Computed values

Mg₃N₂ (No. 164)
functional: GGA-PBEsol
lowest ω_opt(Γ) (< 0 if imaginary): 204.6 cm⁻¹

TaRuRhGa (No. 216), on the lattice of ZrRuRhGa
functional: LDA
lowest ω_opt(Γ) (< 0 if imaginary): 137.1 cm⁻¹

Au₃In (No. 59), +0.75% biaxial strain in the (001) plane
functional: GGA-PBEsol
lowest ω_opt(Γ) (< 0 if imaginary): 47.61 cm⁻¹

Ba₆Bi₃O₂ (No. 139)
functional: MACE-MPA-0 (machine-learned potential)
lowest ω_opt(Γ) (< 0 if imaginary): -50.08 cm⁻¹

inverse Heusler Fe₂CoGa
functional: BEEF-vdW
lowest ω_opt(Γ) (< 0 if imaginary): 203.5 cm⁻¹

Ba₂ZnO₃ (No. 71)
functional: LDA
lowest ω_opt(Γ) (< 0 if imaginary): -73.36 cm⁻¹

beta1-Cu3Al (Fm-3m), -0.75% uniaxial strain along [111]
functional: GGA-PBEsol
lowest ω_opt(Γ) (< 0 if imaginary): 161.5 cm⁻¹

Ta2O5 (Cmmm)
functional: GGA-PBEsol
lowest ω_opt(Γ) (< 0 if imaginary): 10.25 cm⁻¹

FePdPt₂ (No. 123), +1.5% uniaxial strain along [110]
functional: N12
lowest ω_opt(Γ) (< 0 if imaginary): 96.48 cm⁻¹

Mg₂ZnPb₃Se₃Te₃ (No. 157)
functional: HISS
lowest ω_opt(Γ) (< 0 if imaginary): 40.13 cm⁻¹

Ba₃SrTa₂Se₉ (No. 164)
functional: GGA-PBEsol
lowest ω_opt(Γ) (< 0 if imaginary): -91.88 cm⁻¹

Ga₃AlAsSb₃ (No. 25)
functional: GGA-PBEsol
lowest ω_opt(Γ) (< 0 if imaginary): 49.89 cm⁻¹

Ca3WO6 (P21/c), +2.25% shear strain between [100] and [010]
functional: GGA-PBEsol
lowest ω_opt(Γ) (< 0 if imaginary): 68.13 cm⁻¹
mean electronic dielectric constant ε∞: 4.425
n_avg (long-wavelength limit, mean over directions): 2.104

Cd2HgBe2S5 (R3m)
functional: r²SCAN
lowest ω_opt(Γ) (< 0 if imaginary): 22.42 cm⁻¹

Ga₂Al₂PAs₃ (No. 160), on the lattice of In2Al2PAs3
functional: GGA-PBEsol
lowest ω_opt(Γ) (< 0 if imaginary): 56.28 cm⁻¹

Ta₂W₂Mo (No. 107), +2% uniaxial strain along [100]
functional: EAM (force field)
lowest ω_opt(Γ) (< 0 if imaginary): 91.44 cm⁻¹